{"compound": "Ta4Cu3 intermetallic", "space_group": "P6/mmm", "method": "DFT (r2SCAN)", "unit-cell volume (7 atoms) [Å³]": 106.0}
{"compound": "Ta4CoSi (tantalum cobalt silicide)", "space_group": "I422", "method": "MACE-MPA-0 (machine-learned potential)", "unit-cell volume [Å³]": 189.8, "number of atoms in the cell": 12}
{"compound": "SrW2O6 (strontium tungsten oxide)", "space_group": "C2/m", "method": "r2SCAN+U", "unit-cell volume [Å³]": 259.0, "number of atoms in the cell": 18}
{"compound": "Ni6CuAgAl4 intermetallic", "space_group": "I4/mmm", "method": "TM", "unit-cell volume [Å³]": 284.1, "number of formula units Z": 2}
{"compound": "Mn4Co3Pt intermetallic", "space_group": "P4/mmm", "method": "PET-OMat-S (machine-learned potential)", "unit-cell volume (Z = 1) [Å³]": 100.3}
{"compound": "TaCo3 intermetallic", "space_group": "R-3m", "method": "SevenNet-l3i5 (machine-learned potential)", "unit-cell volume (hexagonal axes, Z = 9) [Å³]": 432.8}
{"compound": "GaAgSeS", "space_group": "I2_12_12_1", "method": "DFT (PBE)", "unit-cell volume [Å³]": 381.1, "number of atoms in the cell": 16}
{"compound": "GeAs2Se5", "space_group": "C2", "method": "r2SCAN+rVV10", "unit-cell volume [Å³]": 841.6, "number of formula units Z": 4}
{"compound": "lithium manganese(III) oxide (LiMnO2)", "space_group": "Pmmn", "method": "r2SCAN+U", "unit-cell volume [Å³]": 73.68, "number of formula units Z": 2}
{"compound": "Pb4Bi3Te9", "space_group": "R-3m", "method": "DFT (r2SCAN)", "unit-cell volume (hexagonal axes, 48 atoms) [Å³]": 1712}
{"compound": "K2CdZnBi2 intermetallic", "space_group": "P-6m2", "method": "PET-OMAD-S+D3(BJ) (machine-learned potential)", "unit-cell volume [Å³]": 191.1, "number of formula units Z": 1}
{"compound": "monoclinic double perovskite MnSr2TeO6", "method": "r2SCAN+U", "unit-cell volume (20 atoms) [Å³]": 260.8}
{"compound": "Pt4GeSi", "space_group": "P4mm", "method": "DFT (r2SCAN)", "unit-cell volume [Å³]": 92.86, "number of atoms in the cell": 6}
{"compound": "Cs2Au2Sn", "space_group": "P42/mmc", "method": "DFT (r2SCAN)", "unit-cell volume [Å³]": 852.4, "number of atoms in the cell": 20}
{"compound": "spinel Sn3N4", "space_group": "Fd-3m", "method": "rVV10", "unit-cell volume [Å³]": 780.1, "number of atoms in the cell": 56, "volume per atom [Å³]": 13.93}
{"compound": "TaMoRuIr5 intermetallic", "space_group": "Pmm2", "method": "DFT (PBEsol)", "unit-cell volume (Z = 1) [Å³]": 114.9, "volume per atom [Å³]": 14.36}
{"compound": "LuIr2Si2", "space_group": "P4/nmm", "method": "DFT (r2SCAN)", "unit-cell volume [Å³]": 162.2, "number of formula units Z": 2}
{"compound": "calcite-type magnesium carbonate", "method": "DFT (PBEsol)", "unit-cell volume (hexagonal axes, 30 atoms) [Å³]": 279.9}
{"compound": "KCaP (potassium calcium phosphide)", "space_group": "P4/nmm", "method": "DFT (r2SCAN)", "unit-cell volume [Å³]": 187.6, "number of formula units Z": 2}
{"compound": "Ga4Al4P3As4Sb", "space_group": "Pm", "method": "hybrid DFT (HSE06)", "unit-cell volume [Å³]": 363.0, "number of formula units Z": 1, "volume per atom [Å³]": 22.69}
{"compound": "RbMgCo2Br8 (rubidium magnesium cobalt bromide)", "space_group": "P-1", "method": "r2SCAN+U+rVV10", "unit-cell volume (12 atoms) [Å³]": 348.8}
{"compound": "SnGeF4", "space_group": "C2221", "method": "PET-MAD-S 1.6 (machine-learned potential)", "unit-cell volume (24 atoms) [Å³]": 414.7}
{"compound": "MgCrTi2O6 (magnesium chromium titanium oxide)", "space_group": "P1", "method": "r2SCAN+U", "unit-cell volume [Å³]": 102.2, "number of formula units Z": 1}
{"compound": "InBiS", "space_group": "C2/m", "method": "r2SCAN+D3(BJ)", "unit-cell volume [Å³]": 361.3, "number of atoms in the cell": 12}